DFT results

Crystal	Symmetry	System	Method	Median free path of the heat carriers [nm]	Median heat-carrier speed [km s⁻¹]	Median lifetime of the phonons responsible for heat conduction [ps]
SrCa2V2O8	R-3	at 300 K	r2SCAN	2.4	2.6	1.0